## Mg6AlSn (P4/mmm)
r2SCAN results
interband contribution to ε_2 at 3 eV: 8.8
interband contribution to ε_2 at 5 eV: 1.4

## IrRh9Mg2 (P4/mmm, no. 123)
r2SCAN results
interband contribution to ε_2 at 3 eV: 15
interband contribution to ε_2 at 5 eV: 5.1

## AgPt2Ba2 (Immm, no. 71)
r2SCAN results
interband contribution to ε_2 at 0.5 eV: 18
interband contribution to ε_2 at 0.75 eV: 24
interband contribution to ε_2 at 1 eV: 20
interband contribution to ε_2 at 1.25 eV: 12
interband contribution to ε_2 at 1.5 eV: 9.9
interband contribution to ε_2 at 2 eV: 14

## CrMnS4 (P2/m, no. 10)
r²SCAN+rVV10 results
interband contribution to ε_2 at 3 eV: 12
interband contribution to ε_2 at 5 eV: 7.0

## TaNi3S4 (P-43m)
r2SCAN results
interband contribution to ε_2 at 3 eV: 7.1
interband contribution to ε_2 at 5 eV: 3.7

## Pd6AgAu5 (P2/m)
r2SCAN results
interband contribution to ε_2 at 3 eV: 12
interband contribution to ε_2 at 5 eV: 4.9

## PtScGe (P-62m, no. 189)
r2SCAN results
interband contribution to ε_2 at 3 eV: 21
interband contribution to ε_2 at 5 eV: 8.6

## Cu2Sc3 (P4/mbm, no. 127)
r2SCAN results
interband contribution to ε_2 at 0.5 eV: 93
interband contribution to ε_2 at 0.75 eV: 61
interband contribution to ε_2 at 1 eV: 47
interband contribution to ε_2 at 1.25 eV: 30
interband contribution to ε_2 at 1.5 eV: 18
interband contribution to ε_2 at 2 eV: 9.7